r2SCAN run on Sc2AsTe (P63/mmc) finished: volume of the unit cell = 182.6 Å³, number of atoms in the cell = 8, volume per atom = 22.83 Å³
HSE06 run on WRhCoCu (F-43m) finished: unit cell volume (16 atoms) = 211.6 Å³, volume per atom = 13.22 Å³
r2SCAN run on trisodium phosphate (Na₃PO₄) (P4̄3n) finished: cell volume V (Z = 2) = 204.3 Å³, volume per atom = 12.77 Å³
PBEsol run on ordered Sc₀.₆Ga₀.₄N (C2/m) finished: unit cell volume = 209.9 Å³, number of atoms in the cell = 20
r2SCAN run on Ba2PtH6 (Cmce) finished: conventional cell volume (Z = 4) = 520.6 Å³
PBE run on SnV₆Si (Pm3̄) finished: cell volume V = 113.0 Å³, number of formula units Z = 1
r2SCAN+SOC run on AgRaLiAs₂ (I4̄m2) finished: volume of the conventional unit cell = 236.7 Å³, number of formula units Z = 2
r2SCAN run on Ti₃GaN₄ (P3m1) finished: volume of the conventional unit cell (80 atoms) = 797.6 Å³
LDA run on Zn₄KAs₃ (P4/mmm) finished: volume of the conventional unit cell (8 atoms) = 162.9 Å³
SCAN run on Hf2Nb2Al3 (P6/mmm) finished: unit cell volume (Z = 1) = 123.6 Å³
r2SCAN run on CrZrSb (Pnma) finished: unit cell volume = 239.4 Å³, number of formula units Z = 4
r2SCAN+rVV10 run on Sn₂TeI₂ (Pnma) finished: unit cell volume = 750.6 Å³, number of atoms in the cell = 20, volume per atom = 37.53 Å³
PBE run on rutile GeO2 (P42/mnm) finished: volume of the conventional unit cell (6 atoms) = 60.05 Å³, volume per atom = 10.01 Å³
PBE run on orthorhombic barium orthosilicate (Pnma) finished: unit cell volume = 459.8 Å³, number of atoms in the cell = 28
PBE run on FeCaSi (P4/nmm) finished: cell volume V (Z = 2) = 112.5 Å³, volume per atom = 18.75 Å³
r2SCAN run on InGaAl2Sb4 (Amm2) finished: cell volume = 490.8 Å³, number of atoms in the cell = 16
PBE+U run on TaMn₃Li₂O₈ (R3̄m) finished: unit cell volume (hexagonal axes) = 477.1 Å³, number of formula units Z = 3
GFN1-xTB (tight binding) run on SnSi₃C₂Ge₂ (P3m1) finished: unit cell volume = 127.3 Å³, number of atoms in the cell = 8
r2SCAN run on niobium disilicide (NbSi₂) (Cmcm) finished: cell volume V = 180.2 Å³, number of formula units Z = 4
r2SCAN run on Sn₃Cu₂Ca₂ (Cmcm) finished: unit cell volume = 646.2 Å³, number of formula units Z = 4
rVV10 run on AuAg2In (P3m1) finished: unit cell volume (4 atoms) = 79.53 Å³
PBEsol run on Ag₅CuTi₄ (Amm2) finished: cell volume V = 322.5 Å³, number of formula units Z = 2
PBEsol run on Rb₂TeCl₄Br₂ (I4/mmm) finished: unit cell volume = 554.8 Å³, number of formula units Z = 2
MS2 run on ZnMn₂As₂ (P3̄m1) finished: unit-cell volume (Z = 1) = 92.95 Å³